CeAu2Cd [Fm-3m] by PBEsol+SOC -> net magnetic moment 0.04 μB per formula unit
ZrV4N5 [R-3m] by PBE -> total magnetic moment per formula unit 0.00 μ_B
monoclinic CaHfGeO5 [C2/c] by r2SCAN -> magnetic moment 0.00 μB/formula unit
EuTe [Fm-3m] by LDA -> magnetic moment 6.96 μB/formula unit
hexagonal NbP2H [P6_3/mmc] by r2SCAN+rVV10 -> magnetic moment 0.00 μB per formula unit
monoclinic platinum manganese selenide (PtMnSe4) [P2/m] by LDA (remark: not the ground state; doubtful: it relaxed to a cell whose proportions differ from the given one's by over 8%) -> total spin moment per formula unit 2.30 μB
monoclinic palladium tin oxide (PdSn5O12) [P2/m] by r2SCAN -> total magnetic moment per formula unit 0.00 μB
FeCo2Rh [I-4m2] by v2-sregTM (remark: another spin order may be lower) -> total magnetic moment 6.88 μB per formula unit
C15 HfV2 [Fd-3m] by PBEsol -> total spin moment per formula unit 0.00 μB
tetragonal cesium beryllium titanium oxide (Cs2BeTi3O8) [P-4m2] by r2SCAN -> total magnetic moment per formula unit 0.00 μ_B
orthorhombic Fe-Pt-Pd compound Fe2PtPd [Pmmm] by PBEsol (remark: another spin order may be lower) -> total magnetic moment 6.54 μB/formula unit
hexagonal lanthanum manganese gallium sulfide (La3MnGaS7) [P6_3] by r2SCAN+rVV10 (remark: not the ground state) -> magnetic moment per formula unit 5.00 μB
hexagonal Ba3(P2S6)S [P6_3] by r2SCAN+rVV10 -> total spin moment 0.00 μB per formula unit
hexagonal Sc3In [P63/mmc] by optB86b-vdW -> net moment 1.39 μB/formula unit
ZnBeTe2 [P-4m2] by HSE06 -> net magnetic moment 0.00 μB per formula unit
Mg2HfIn3 [Cmmm] by r2SCAN+rVV10 -> M_tot 0.00 μB per formula unit
monoclinic thorium bismuth nitride (ThBi3N) [P2_1/m] by r2SCAN+rVV10 -> magnetic moment per formula unit 0.00 μB
rhombohedral silver iron oxide (AgFeO2) [R-3m] by r2SCAN (remark: other calculations of this phase find no net moment) -> total magnetic moment per formula unit 2.54 μ_B
CdCr3O7 [R-3] by PBE+U (remark: another spin order may be lower) -> net moment 6.00 μB/formula unit
tetragonal LaAcO2F2 [P-4m2] by r2SCAN -> M_tot 0.00 μB per formula unit
cubic barium palladium oxide (BaPdO3) [Pm-3m] by r2SCAN (remark: the magnetic order is undecided) -> magnetic moment 0.55 μB/formula unit
orthorhombic calcium zirconium oxide (Ca4Zr3O10) [Pbca] by HSE06 -> total magnetic moment 0.00 μB/formula unit
tetragonal nickel zinc aluminum germanide (Ni4Zn2AlGe) [I4/mmm] by r2SCAN -> magnetic moment 0.00 μB per formula unit
orthorhombic sodium zirconium sulfide (Na2ZrS3) [Imm2] by rev-vdW-DF2 -> net moment 0.00 μB/formula unit